First-principles data

| formula | symmetry | theory | remark | total magnetic moment [μB/formula unit] |
|---|---|---|---|---|
| orthorhombic Bi1 Ga2 Sr6 | Immm | r²SCAN | - | 0.89 |
| orthorhombic Co1 Ir1 Rh2 | Pmm2 | RPBE | another spin order may be lower | 2.82 |
| orthorhombic Mg1 O7 V3 | Pnma | r²SCAN+U | - | 0.00 |
| tetragonal F2 La2 S3 Sr1 | P4/nmm | r²SCAN | - | 0.00 |
| tetragonal Pb1 Pt5 Si1 | P4/mmm | GGA-PBEsol | - | 0.00 |
| NiFe | Fmmm | GGA-PBE | another spin order may be lower | 3.15 |
| Sr2CdO3 | Cmcm | HSE | - | 0.00 |
| Rb10LaIr9O30 | R-3m | r²SCAN | the magnetic order is undecided | 0.00 |
| Pt4HgZn3 | P4/nmm | r²SCAN | - | 0.00 |
| orthorhombic Co1 La3 O6 | Cmc2_1 | r²SCAN+U | - | 4.0 |
| trigonal Co2 F9 K3 | P-3m1 | r²SCAN | - | 0.00 |
| tetragonal Mn2 Ta3 | I4/mmm | r²SCAN | - | 0.00 |